Sb2Se3 in Pnnm by PBE+D3 => unit cell volume 549.5 Å³, number of atoms in the cell 20
Nb6SnSb in Pm-3 by PET-OMAD-S (machine-learned potential) => unit cell volume 144.6 Å³, number of formula units Z 1